At the Eliashberg theory (on r²SCAN's linear response, with PBEsol's spin-orbit correction) level, HfSiAs (P4/nmm) shows a product of λ and the phonons' mean square energy in r2SCAN, with any correction for spin-orbit coupling of 232 meV² and a logarithmic mean energy of the phonons that couple in r2SCAN, with any correction for spin-orbit coupling of 18.8 meV.